Calculated properties

[hybrid DFT (HSE06)] MgBePb2P2As2 (P1): volume of the unit cell (Z = 1) = 196.1 Å³, volume per atom = 24.52 Å³
[DFT (PBEsol)] VPtSi (F-43m): volume of the unit cell (12 atoms) = 191.0 Å³, volume per atom = 15.92 Å³
[LAK] PtAu₁₅ (No. 187): volume of the unit cell = 305.1 Å³, number of formula units Z = 1
[DFT (r2SCAN)] CoPSe (No. 61): volume of the unit cell = 353.3 Å³, number of atoms in the cell = 24, volume per atom = 14.72 Å³
[DFT (PBEsol)] Pt₂Si₃ (No. 194): volume of the unit cell = 158.0 Å³, number of formula units Z = 2
[DFT (r2SCAN)] Ga₂PBi (No. 122): volume of the unit cell (16 atoms) = 405.1 Å³
[DFT (r2SCAN)] Sc₂Ta₂N (No. 166): volume of the unit cell (hexagonal axes, Z = 3) = 247.0 Å³
[DFT (r2SCAN)] Tb₃Os (No. 62): volume of the unit cell (16 atoms) = 426.6 Å³